DFT results

compound & symmetry & method & calculated band gap [eV] \\
\hline
Mg7Ge9O24 & P1 & an optimally tuned hybrid with spin-orbit coupling & 4.70 \\
K3SbSeS3 & Cmc2_1 & HSE06 & 3.00 \\
silver(I) hexafluorophosphate (AgPF6) & Fm-3m & r2SCAN & 3.78 \\
Sr3GdRhO6 & R-3c & HSE06 & 3.90 \\
SrPbCdO2Br2 & Cm & HSE06 & 3.85 \\
calcite-type AlBO3 & R-3c & DD-RSH-CAM & 10.31 \\
Ge2O(BO3)2 & C2 & r2SCAN & 5.09 \\
AuRh3 & P-6m2 & AM05 & 0.00 \\